Compound	Symmetry	Method	Result
Pb3Fe2Te2O12	Cc, #9	HSE06	net magnetic moment 0.00 μB per formula unit
VCl3	R-3	TPSS	net magnetic moment 2.0 μB per formula unit
Ca4Mg31Al6	P321	r²SCAN	magnetic moment per formula unit 0.00 μB
Gd3ZrO	Pm-3m, #221	r²SCAN	net magnetic moment per formula unit 0.00 μB